Compound & Symmetry & Theory & Estimated depth of Ce³⁺'s 5d level below the conduction band [eV] \\
\hline
GdLuO3 & Pnma & r2SCAN+U, at the ground state's structure & 0.41 \\
K2Y3BO4N2 & R-3m & PBEsol, at the ground state's structure & 0.43 \\
LaAlSi2S6 & R3 & r2SCAN+U, at the ground state's structure & 0.23 \\
NaBa4Lu3H6O6 & P21/c & r2SCAN+U, at the ground state's structure & 1.23 \\
Ca3Y2Si3O12 & I41/acd & r2SCAN+U, at the ground state's structure & 0.54 \\
Rb4Gd2MgHfO8 & Cmcm & r2SCAN+U, at the ground state's structure & 0.25 \\